Calculated properties

We ran r2SCAN on orthorhombic Ba2CuReO6 in Imm2 and found that its density ρ is 7.49 g/cc, its formation energy ΔEcp relative to the most competing phases is -11 meV per atom and its cohesive energy per atom is 5.51 eV/atom.
When AgI (F-43m) is measured, the density is 5.683 g/cm³ (miersite (α), 303 K). When AgI (phase not stated) is measured, the cohesive energy is 108.3 kcal/mol. We ran r2SCAN+rVV10 on AgI in F-43m and found that its density ρ is 5.63 g/cc, its formation energy ΔEcp relative to the most competing phases is 22 meV per atom and its cohesive energy per atom is 2.56 eV/atom.
When tetragonal LaOs2Si2 in I4/mmm is calculated with r2SCAN, the density ρ is 10.66 g/cc, the formation energy ΔEcp relative to the most competing phases is -114 meV per atom, the cohesive energy per atom is 6.63 eV/atom and the density of states at the Fermi energy is 0.41 per eV per atom.
When tetragonal LiCa2Mg in P4/mmm is calculated with r2SCAN, the density ρ is 1.45 g/cc, the formation energy ΔEcp relative to the most competing phases is 20 meV per atom, the cohesive energy per atom is 1.90 eV/atom and the density of states at the Fermi energy is 0.82 per eV per atom.
When orthorhombic TbTh2Al5Ge2 in Cmmm (no spin) is calculated with r2SCAN, the density ρ is 6.97 g/cc and the density of states at the Fermi energy is 0.404 per eV per atom.
In experiments on ZrV2O7 (cubic, Pa-3), the density is 3.0223 g/cm³ (ceramic, 300 K, XRD Rietveld refinement). When ZrV2O7 in R-3m is calculated with r2SCAN+U, the density ρ is 2.55 g/cc and the formation energy ΔEcp relative to the most competing phases is -38 meV per atom.
When NaLiSr2F6 in Fm-3m is calculated with r2SCAN, the density ρ is 4.32 g/cc, the formation energy ΔEcp relative to the most competing phases is 156 meV per atom and the cohesive energy per atom is 4.76 eV/atom.
When trigonal Rb2BaO2 in P-3m1 is calculated with r2SCAN+rVV10, the density ρ is 4.67 g/cc, the formation energy ΔEcp relative to the most competing phases is 48 meV per atom and the cohesive energy per atom is 3.68 eV/atom.
When orthorhombic CaOs3P3 in Fmmm is calculated with r2SCAN+rVV10, the density ρ is 10.03 g/cc, the formation energy ΔEcp relative to the most competing phases is 104 meV per atom, the cohesive energy per atom is 6.07 eV/atom and the density of states at the Fermi energy is 0.43 per eV per atom.
We ran r2SCAN+U on trigonal K3NaFe2O8 in P-3m1 and found that its density ρ is 2.92 g/cc and its formation energy ΔEcp relative to the most competing phases is 87 meV per atom.
Measurements on CoAs3 (Im-3) find a density of 6.73 g/cm³ (skutterudite). We ran r2SCAN+rVV10 on skutterudite CoAs3 in Im-3 and found that its density ρ is 6.90 g/cc, its formation energy ΔEcp relative to the most competing phases is -75 meV per atom and its cohesive energy per atom is 3.85 eV/atom.
We ran r2SCAN+rVV10 on Mn5P2Se2 in P-3m1 and found that its density ρ is 5.20 g/cc, its formation energy ΔEcp relative to the most competing phases is 38 meV per atom and its cohesive energy per atom is 4.01 eV/atom.
When trigonal MgMn2TeCl4 in P-3m1 is calculated with r2SCAN+U+rVV10, the density ρ is 3.58 g/cc.
We ran r2SCAN on tetragonal Pt3AuZn4 in I4/mmm and found that its density ρ is 14.98 g/cc, its cohesive energy per atom is 3.82 eV/atom and its density of states at the Fermi energy is 0.181 per eV per atom.
Measurements on Pr4As3 (I-43d) find a density of 7.196 g/cm³ (anti-Th3P4 type, X-ray diffraction). We ran r2SCAN on Pr4As3 in I-43d and found that its density ρ is 6.95 g/cc, its formation energy ΔEcp relative to the most competing phases is 48 meV per atom and its density of states at the Fermi energy is 0.99 per eV per atom.
We ran PBEsol on Na2CdO2 in C2/c and found that its density ρ is 4.22 g/cc.
As measured, SeO2 (downeyite, P42/mbc) has a density of 4.161 g/cm³ (X-ray). We ran r2SCAN+rVV10 on monoclinic selenious anhydride in Pm and found that its density ρ is 3.70 g/cc and its cohesive energy per atom is 3.51 eV/atom.
When NaTe in Cmcm is calculated with r2SCAN+rVV10, the density ρ is 3.93 g/cc and the cohesive energy per atom is 2.60 eV/atom.
We ran r2SCAN on tetragonal EuNb2Si2C in P4/mmm and found that its density ρ is 6.41 g/cc, its cohesive energy per atom is 5.89 eV/atom and its density of states at the Fermi energy is 0.54 per eV per atom.
When tetragonal La2V3O9 in P4/mmm is calculated with r2SCAN, the density ρ is 5.69 g/cc, the formation energy ΔEcp relative to the most competing phases is 77 meV per atom, the cohesive energy per atom is 6.48 eV/atom and the density of states at the Fermi energy is 0.26 per eV per atom.
We ran r2SCAN+U on tetragonal Rb2CrCl5 in P4/mmm and found that its density ρ is 2.74 g/cc and its formation energy ΔEcp relative to the most competing phases is 27 meV per atom.
When PdGeF6 in R-3 is calculated with r2SCAN, the density ρ is 4.87 g/cc, the formation energy ΔEcp relative to the most competing phases is -89 meV per atom and the cohesive energy per atom is 3.85 eV/atom.
When cubic potassium closo-hexaborate in Fm-3m is calculated with r2SCAN, the density ρ is 1.46 g/cc, the formation energy ΔEcp relative to the most competing phases is 26 meV per atom and the cohesive energy per atom is 4.13 eV/atom.
We ran PBE on tetragonal TaW3 in P4/mmm and found that its density ρ is 18.35 g/cc, its cohesive energy per atom is 8.42 eV/atom and its density of states at the Fermi energy is 0.39 per eV per atom.